First-principles data

With r2SCAN+rVV10 with HSE06 band edges, we obtain for GeSb2Te4(0001) on IrF3(01-12) a hole barrier from GeSb2Te4 into IrF3 of 1.09 eV.

Calculations on tetragonal Hf2Co5ZnB2 (No. 127) with r2SCAN meta-GGA yield a density of states at the Fermi level with spin-orbit coupling of 0.22 per eV per atom and a cohesive energy E_c including the spin-orbit interaction of 5.35 eV atom⁻¹.

With r2SCAN meta-GGA, we obtain for Mg3ZnO4 (Pmmm) (at 600 K) a phonon frequency below which 50% of the heat is carried of 89 cm^-1 and a phonon frequency below which 90% of the heat is carried of 385 cm^-1.

With r2SCAN+U+rVV10, we obtain for triclinic KAg2MoBr8 (No. 2) an electric field gradient (EFG) V_zz at molybdenum nuclei of 5.72 ×10²¹ V/m², a η of the EFG at Mo of 0.38, an absolute value of the nuclear quadrupole coupling constant of molybdenum of 3.04 MHz and a highest Mo NQR frequency of 0.888 MHz.